{"formula": "MnAu5Al", "sg": "P4/mmm", "xc": "DFT (r2SCAN)", "energy above hull (E_hull) [meV per atom]": 21, "cohesive energy per atom [eV per atom]": 3.67, "DOS at EF [per eV per atom]": 0.31, "bare linear specific-heat coefficient γb [mJ/(mol K²)]": 5.11, "D_calc [g/cm^3]": 14.35, "heat of formation with spin-orbit effects included [eV per atom]": -0.263}
{"formula": "Co4Ga3Ge", "sg": "P4/mmm", "case": "under an applied pressure of 10 GPa", "xc": "PBEsol+DMFT", "γel [mJ/(mol K²)]": 29.096}